DFT results

| Formula | Symmetry | Theory | Result |
|---|---|---|---|
| orthorhombic CaZr4N6 | No. 63 | DFT (r2SCAN) | electron DOS effective mass 0.92 m0; NC (300 K) 2.2e+19 per cm³; energy distance from the lowest conduction band to the next 0.00 eV; effective mass of a hole (m*h) 1.3 m0; mh* (DOS) 2.2 m0; valence-band effective DOS at 300 K 8.1e+19 per cm³ |
| rhombohedral Li4ScPu3Se8 | No. 166 | DFT (r2SCAN) | electron DOS effective mass 16 m0; NC (300 K) 1.6e+21 per cm³; splitting between the lowest CB and the next like-spin CB 0.00 eV; energy offset to the CBM of the other spin channel 0.55 eV; effective mass of a hole (m*h) 45 m0; mh* (DOS) 18 m0 |
| monoclinic NiV(PO4)2 | No. 11 | r²SCAN+U | electron DOS effective mass 14 m0; NC (300 K) 1.3e+21 per cm³; splitting between the lowest CB and the next like-spin CB 0.00 eV; effective mass of a hole (m*h) 8.3 m0; mh* (DOS) 13 m0; valence-band effective DOS at 300 K 1.2e+21 per cm³ |
| C20H14O2 | P-1 | r²SCAN+rVV10 | electron DOS effective mass 2.4 m0; NC (300 K) 9.4e+19 per cm³; energy distance from the lowest conduction band to the next 0.85 eV; effective mass of a hole (m*h) 8.5 m0; mh* (DOS) 10 m0; valence-band effective DOS at 300 K 8.3e+20 per cm³ |
| rhombohedral La3BiS6 | No. 148 | r²SCAN+rVV10 | electron DOS effective mass 2.3 m0; NC (300 K) 8.7e+19 per cm³; energy distance from the lowest conduction band to the next 0.00 eV; effective mass of a hole (m*h) 1.5 m0; mh* (DOS) 2.9 m0; valence-band effective DOS at 300 K 1.2e+20 per cm³ |
| monoclinic Li2UV2S6 | No. 12 | DFT (r2SCAN) | electron DOS effective mass 5.1 m0; NC (300 K) 2.9e+20 per cm³; splitting between the lowest CB and the next like-spin CB 0.44 eV; effective mass of a hole (m*h) 3.1 m0; mh* (DOS) 4.4 m0; valence-band effective DOS at 300 K 2.3e+20 per cm³ |
| Cs4Pu3Si4O17 | C2/m | DFT (r2SCAN) | electron DOS effective mass 4.5 m0; NC (300 K) 2.4e+20 per cm³; splitting between the lowest CB and the next like-spin CB 0.31 eV; energy offset to the CBM of the other spin channel 0.99 eV; effective mass of a hole (m*h) 4.2 m0; mh* (DOS) 6.8 m0 |
| RbSeS2 | P1 | r²SCAN+rVV10 | electron DOS effective mass 1.4 m0; NC (300 K) 4.2e+19 per cm³; energy distance from the lowest conduction band to the next 0.50 eV; effective mass of a hole (m*h) 1.2 m0; mh* (DOS) 2.7 m0; valence-band effective DOS at 300 K 1.1e+20 per cm³ |
| orthorhombic PbSe2 | No. 58 | r²SCAN+rVV10 | electron DOS effective mass 1.1 m0; NC (300 K) 2.7e+19 per cm³; energy distance from the lowest conduction band to the next 0.00 eV; effective mass of a hole (m*h) 0.45 m0; mh* (DOS) 0.88 m0; valence-band effective DOS at 300 K 2.1e+19 per cm³ |
| Na4LiReO6 | C2/m | DFT (r2SCAN) | electron DOS effective mass 3.2 m0; NC (300 K) 1.5e+20 per cm³; energy distance from the lowest conduction band to the next 0.18 eV; effective mass of a hole (m*h) 5.9 m0; mh* (DOS) 11 m0; valence-band effective DOS at 300 K 8.7e+20 per cm³ |
| monoclinic Ag2ZnPdF6 | No. 14 | DFT (r2SCAN) | electron DOS effective mass 13 m0; NC (300 K) 1.1e+21 per cm³; energy distance from the lowest conduction band to the next 0.00 eV; effective mass of a hole (m*h) 7.4 m0; mh* (DOS) 12 m0; valence-band effective DOS at 300 K 1.1e+21 per cm³ |
| monoclinic C8H4F4N2O4 | No. 15 | r²SCAN+rVV10 | electron DOS effective mass 6.7 m0; NC (300 K) 4.4e+20 per cm³; energy distance from the lowest conduction band to the next 0.00 eV; effective mass of a hole (m*h) 7.5 m0; mh* (DOS) 11 m0; valence-band effective DOS at 300 K 9e+20 per cm³ |
| rhombohedral CsMnBr3 | No. 166 | r²SCAN+U+rVV10 | electron DOS effective mass 1.1 m0; NC (300 K) 2.9e+19 per cm³; splitting between the lowest CB and the next like-spin CB 0.01 eV; effective mass of a hole (m*h) 4.6 m0; mh* (DOS) 8.7 m0; valence-band effective DOS at 300 K 6.4e+20 per cm³ |
| monoclinic C10H11ClO4S | No. 4 | r²SCAN+rVV10 | electron DOS effective mass 6.9 m0; NC (300 K) 4.5e+20 per cm³; energy distance from the lowest conduction band to the next 0.00 eV; effective mass of a hole (m*h) 5.2 m0; mh* (DOS) 8.6 m0; valence-band effective DOS at 300 K 6.3e+20 per cm³ |
| orthorhombic TlAtCl4 | No. 70 | r²SCAN+rVV10 | electron DOS effective mass 2.6 m0; NC (300 K) 1e+20 per cm³; energy distance from the lowest conduction band to the next 0.00 eV; effective mass of a hole (m*h) 2.6 m0; mh* (DOS) 4.3 m0; valence-band effective DOS at 300 K 2.2e+20 per cm³ |
| Ca4BiNSe | Cmcm | r²SCAN+rVV10 | electron DOS effective mass 0.42 m0; NC (300 K) 6.9e+18 per cm³; energy distance from the lowest conduction band to the next 0.52 eV; effective mass of a hole (m*h) 0.43 m0; mh* (DOS) 0.49 m0; valence-band effective DOS at 300 K 8.5e+18 per cm³ |